First-principles data

According to r2SCAN+rVV10, C10H14B2Cl4N2O4Pt (P-1) has a nearest neighbours (H–O) of 0.97 Å, a nearest neighbours (N–H) of 1.03 Å, a nearest neighbours (H–C) of 1.08 Å, a nearest neighbours (B–O) of 1.36 Å, a nearest neighbours (C–C) of 1.38 Å and a nearest neighbours (H–Cl) of 2.22 Å.
According to r2SCAN+U, MnBPO₄(OH)₂ (P3₂21, trigonal) has a mean electron effective mass of 0.56 electron masses.